Calculated properties

compound; space group; method; result
Rb₂SnBrCl₅; No. 107; DFT-HSE06; "unit cell volume 568.3 Å³; number of atoms in the cell 18"
TiMoC₂; No. 160; DFT-r2SCAN; "unit cell volume (hexagonal axes) 123.1 Å³; number of formula units Z 3; volume per atom 10.26 Å³"
HfVCN; No. 160; MACE-MPA-0 (machine-learned potential); unit cell volume (hexagonal axes, Z = 3) 126.5 Å³
Xe; No. 194; PET-OMAD-S+D3(BJ) (machine-learned potential); "unit cell volume (2 atoms) 110.1 Å³; volume per atom 55.06 Å³"
La₃PtGa₃; No. 44; DFT-r2SCAN; "unit cell volume (Z = 2) 365.0 Å³; volume per atom 26.07 Å³"
AuCu4In; F-43m; PET-OMat-S (machine-learned potential); unit cell volume (24 atoms) 347.7 Å³
LaTiY2O6; P3m1; SevenNet-l3i5 (machine-learned potential); "unit cell volume 135.1 Å³; number of atoms in the cell 10"
InGa₂As₂Sb; No. 119; DFT-PBEsol; "unit cell volume (Z = 2) 317.5 Å³; volume per atom 26.46 Å³"
Ru₃PtNiSi₅; No. 99; DFT-r2SCAN; "unit cell volume 124.7 Å³; number of formula units Z 1"
CaAuP; No. 119; DFT-PBEsol; "unit cell volume 249.1 Å³; number of atoms in the cell 12"
Mg3Te2Se; Cmc21; r²SCAN+rVV10; unit cell volume (Z = 4) 738.0 Å³
Ca₇Mg₁₆GeF₄₈; No. 5; r²SCAN0; "unit cell volume (Z = 2) 1855 Å³; volume per atom 12.88 Å³"
MoW; No. 156; DFT-PBEsol; "unit cell volume 95.66 Å³; number of atoms in the cell 6"
Au₂AgSn₄; No. 166; DFT-r2SCAN; unit cell volume (hexagonal axes, Z = 3) 504.8 Å³
Cs2HgCdF6; Fm-3m; DFT-r2SCAN; "unit cell volume 744.0 Å³; number of atoms in the cell 40"
TiSnPtS₆; No. 8; r²SCAN+rVV10; "unit cell volume 369.8 Å³; number of atoms in the cell 18; volume per atom 20.54 Å³"
SnSi₇; No. 115; DFT (LDA); "unit cell volume 169.7 Å³; number of atoms in the cell 8"
Sc2GaAlN4; P4/mmm; DFT-PBEsol; "unit cell volume (8 atoms) 81.37 Å³; volume per atom 10.17 Å³"
Sn₃GeTe₄; No. 160; DFT-PBEsol; unit cell volume (hexagonal axes, 24 atoms) 727.6 Å³
Mg₂Al₂Se₃Te₂; No. 164; HSE06+D3; "unit cell volume 233.6 Å³; number of atoms in the cell 9; volume per atom 25.96 Å³"
CaUF₆; No. 174; DFT-r2SCAN; "unit cell volume (Z = 1) 114.8 Å³; volume per atom 14.35 Å³"
HBiS₂; No. 12; DFT (LDA); unit cell volume (16 atoms) 352.6 Å³
Ba₂PtZnSb₂; No. 38; MACE-MPA-0 (machine-learned potential); "unit cell volume 374.1 Å³; number of formula units Z 2; volume per atom 31.17 Å³"
pyrite-type MgSe₂; -; DFT-r2SCAN; "unit cell volume (Z = 4) 271.2 Å³; volume per atom 22.60 Å³"
TaNb2MoCo8; P3m1; DFT-PBEsol; unit cell volume (12 atoms) 144.9 Å³
NaCuTiSeS2; Cmcm; DFT-r2SCAN; unit cell volume (24 atoms) 460.3 Å³
BaWN3; P1; DFT-r2SCAN; unit cell volume (10 atoms) 169.5 Å³
L10 NiFe; No. 123; DFT-r2SCAN; unit cell volume (Z = 1) 22.32 Å³
Zr₂CdO; No. 194; DFT-r2SCAN; "unit cell volume 139.0 Å³; number of formula units Z 2"
LaRhSi; P213; DFT-r2SCAN; "unit cell volume 261.1 Å³; number of atoms in the cell 12; volume per atom 21.76 Å³"
Ti₂Ni₂Zn₃; No. 166; DFT-r2SCAN; "unit cell volume (hexagonal axes) 288.9 Å³; number of formula units Z 3"
B1 LaSe; -; DFT-PBEsol; unit cell volume (8 atoms) 218.0 Å³